Co₂CuAl₂ [Cm]; PET-OMat-S (machine-learned potential); cell volume V 123.9 Å³; number of atoms in the cell 10; volume per atom 12.39 Å³
FeCoCu₂Be₃ [Cmcm]; r²SCAN; unit-cell volume 264.9 Å³; number of atoms in the cell 28
Ga₄SeS₃Te₂ [Cm]; r²SCAN; unit cell volume 536.4 Å³; number of formula units Z 2
K₄HfCS₆ [Imm2]; SevenNet-l3i5 (machine-learned potential); cell volume V 706.0 Å³; number of atoms in the cell 24
Ni₂Ga₂Ge [P3̄m1]; r²SCAN; unit cell volume (5 atoms) 68.40 Å³; volume per atom 13.68 Å³
Y₆MgZn₃Ga₂ [Cm]; GGA-PBEsol; unit cell volume 539.6 Å³; number of formula units Z 2
SrRuTeO₆ [P3̄1m]; MACE-MPA-0+D3(BJ) (machine-learned potential); volume of the unit cell (18 atoms) 268.6 Å³; volume per atom 14.92 Å³
Li₃VO₄·8H₂O [P1]; r2SCAN+rVV10; unit cell volume (32 atoms) 273.0 Å³; volume per atom 8.530 Å³
RbAgCuBr₄ [P4₂/mmc]; RPBE; cell volume V (Z = 2) 522.9 Å³
AgHgI₂ [P1̄]; r2SCAN+rVV10; unit cell volume 270.2 Å³; number of atoms in the cell 8; volume per atom 33.78 Å³
GeH3AsO6 [P63]; r2SCAN+rVV10; unit cell volume 194.3 Å³; number of formula units Z 2
LaMg₈Al₄ [I4/mmm]; r²SCAN; cell volume 555.4 Å³; number of atoms in the cell 26
Nb3Cr3Ge2 [R32]; GGA-PBEsol; unit cell volume (hexagonal axes) 339.8 Å³; number of formula units Z 3; volume per atom 14.16 Å³
Pd₄Ag [Immm]; r²SCAN; volume of the unit cell 153.7 Å³; number of formula units Z 2
MgZnO₂ [P4̄m2]; GGA-PBEsol; conventional cell volume 47.39 Å³; number of formula units Z 1; volume per atom 11.85 Å³
LuMoO₄I [C2/m]; GGA-PBEsol; volume of the unit cell 517.7 Å³; number of formula units Z 4
HgCd₂SSe₂ [Cm]; PET-OMat-S+D3(BJ) (machine-learned potential); unit-cell volume (12 atoms) 332.9 Å³
ScGaAl₂O₆ [R3]; GGA-PBE; unit-cell volume (hexagonal axes) 296.2 Å³; number of formula units Z 3; volume per atom 9.873 Å³
LiBa₂Ag₃Bi₄ [P4mm]; r²SCAN; unit cell volume 290.0 Å³; number of formula units Z 1
CaPdAs [Pnma]; r²SCAN; cell volume V (12 atoms) 236.3 Å³
NaCu₄P₃ [R3̄m]; r2SCAN+D3(BJ)-ATM; volume of the conventional unit cell (hexagonal axes, 24 atoms) 375.4 Å³
AgCl6 [R-3]; GGA-PBE; unit cell volume (hexagonal axes, Z = 3) 1025 Å³; volume per atom 48.83 Å³
BiMnRhSe4 [P21/m]; r2SCAN+rVV10; unit cell volume 339.1 Å³; number of formula units Z 2
ScIn₂AlO₆ [P6̄m2]; LDA; volume of the unit cell (10 atoms) 116.1 Å³; volume per atom 11.61 Å³
LuScTe₂BrCl [Pmm2]; SevenNet-l3i5+D3(BJ) (machine-learned potential); conventional cell volume 182.1 Å³; number of formula units Z 1
CoNiSi₂ [P2₁]; GGA-PBEsol; cell volume V 86.89 Å³; number of atoms in the cell 8
TiMnAs [P-62m]; r²SCAN; conventional cell volume (9 atoms) 132.1 Å³
Cs2NiO2 [I4/mmm]; MACE-MPA-0 (machine-learned potential); unit cell volume 275.0 Å³; number of formula units Z 2
Sn₂PbSi [P2₁/m]; GGA-PBEsol; unit-cell volume (8 atoms) 257.3 Å³
Mn₃FeCo₂ [P4/mmm]; MEAM (force field); cell volume V (Z = 1) 69.44 Å³
Ti2SiN [R-3m]; GGA-PBEsol; conventional cell volume (hexagonal axes) 147.3 Å³; number of atoms in the cell 12; volume per atom 12.28 Å³
cesium hexafluoroarsenate [R3̄m]; WC; volume of the unit cell (hexagonal axes, Z = 3) 396.2 Å³; volume per atom 16.51 Å³